First-principles data

[DFT-r2SCAN] Ga3PtCa4 (space group Pmm2, No. 25): unit cell volume = 202.9 Å³, number of formula units Z = 1
[PET-OMat-S (machine-learned potential)] LiMnAs (space group P4/nmm): unit cell volume (Z = 2) = 94.03 Å³